We ran MS1 on GaHf4Se8 in F-43m, no. 216 (on the lattice of Hf4GaS8) and found that its near-Fermi-level density of states (DOS, window half-width ≈ 0.4 eV) is 0.354 states/eV per atom.

We ran SCAN+rVV10 on a Pt-on-Au substitution (site 2 of 3) in ZnAu5Pd6 in Immm, no. 71 (10% Pt) and found that its near-Fermi-level density of states (DOS, window half-width ≈ 0.4 eV) is 0.725 states/eV per atom.

When Ag9Zn2 in C2/m is calculated with GGA-PBEsol, the near-Fermi-level density of states (DOS, window half-width ≈ 0.4 eV) is 0.268 states/eV per atom.

We ran optPBE-vdW on the neutral O interstitial in Y2C electride (36-atom cell) and found that its near-Fermi-level density of states (DOS, window half-width ≈ 0.4 eV) is 0.742 states/eV per atom.

We ran optB88-vdW on a neutral N interstitial in TiPdIn in P63/mmc (36-atom cell) and found that its near-Fermi-level density of states (DOS, window half-width ≈ 0.4 eV) is 0.699 states/eV per atom.

When Li substituting for Ga in LaScGa2 in P4/mmm (5% Li) is calculated with GGA-PBEsol, the near-Fermi-level density of states (DOS, window half-width ≈ 0.4 eV) is 0.647 states/eV per atom.

When Au4Mo in C2/m, no. 12 (+2% biaxial strain in the (010) plane) is calculated with GGA-PBEsol, the near-Fermi-level density of states (DOS, window half-width ≈ 0.4 eV) is 0.826 states/eV per atom, the maximum site-projected spin moment is 1.441 μ_B, the energy difference ΔE with respect to the unstrained lattice is 4.069 meV per atom and the mean in-plane normal stress in the tension-positive convention is 1.773 GPa.

We ran HSE06 hybrid DFT on Re3MoS4Te4 in R3m and found that its near-Fermi-level density of states (DOS, window half-width ≈ 0.4 eV) is 0.263 states/eV per atom.

When Cr2Au2O7 in C2/m, no. 12 is calculated with GGA-PBEsol, the near-Fermi-level density of states (DOS, window half-width ≈ 0.4 eV) is 0.367 states/eV per atom.

When AlPt2Ti in P4/mmm, no. 123 (under -1% of biaxial strain in the (001) plane) is calculated with GGA-PBEsol, the near-Fermi-level density of states (DOS, window half-width ≈ 0.4 eV) is 0.656 states/eV per atom.

We ran mBEEF on V2La3O7 in I4/mmm, no. 139 (remark: not the ground state) and found that its near-Fermi-level density of states (DOS, window half-width ≈ 0.4 eV) is 0.296 states/eV per atom and its DOS spin polarization near E_F is 88.89 %.

When La6Cu2ZnAg3 in I4mm (on the lattice of Y6Cu2ZnAg3) is calculated with GGA-PBEsol, the near-Fermi-level density of states (DOS, window half-width ≈ 0.4 eV) is 0.974 states/eV per atom.